Simulation summary

PBEsol+DMFT predicts that Sc3NiGa3Ge2 (space group P-62m) has an electronic specific heat coefficient Cel/T of 10.377 mJ/(mol K²).

r2SCAN+U gives FePO4 (space group Cmcm) a constant-volume heat capacity at 50 K of 9.0 J/(mol K), a constant-volume heat capacity at 100 K of 34.2 J/(mol K), a constant-volume heat capacity at 200 K of 73.2 J/(mol K), a constant-volume heat capacity at 298 K of 97.2 J/(mol K), a constant-volume heat capacity at 600 K of 129.6 J/(mol K) and a constant-volume heat capacity at 1000 K of 141.6 J/(mol K).

r2SCAN+rVV10 gives Na6SnCl8 (space group No. 225) a constant-volume heat capacity at 50 K of 129 J/(mol K), a constant-volume heat capacity at 100 K of 266 J/(mol K), a constant-volume heat capacity at 200 K of 340 J/(mol K), a constant-volume heat capacity at 298 K of 358 J/(mol K), a constant-volume heat capacity at 600 K of 370 J/(mol K) and a constant-volume heat capacity at 1000 K of 372 J/(mol K).

r2SCAN gives MgPd2Al (space group No. 225) a lowest ω_opt(Γ) (< 0 if imaginary) of 126.6 1/cm, a mean linear thermal expansivity at 300 K of 13.31 10⁻⁶/K, an overall Grueneisen parameter (T = 300 K) of 2.120, an isobaric heat capacity at 300 K of 95.56 J/(mol K) and an entropy (298.15 K) of 128.00 J/(mol K).